DFT results

With PBEsol, we obtain for Ta2TiGe3C6 (space group P3m1) a cell volume of 153.7 Å³ and a number of atoms in the cell of 12.
With LDA, we obtain for Co3NiSi4 (space group R3) a cell volume (hexagonal axes, 24 atoms) of 251.3 Å³.
Calculations on NaKTe (space group P-62m) with N12 yield a cell volume of 327.1 Å³, a number of formula units Z of 3 and a volume per atom of 36.35 Å³.
With PBEsol, we obtain for Ta2S5 (space group C2/m) a cell volume (14 atoms) of 411.6 Å³.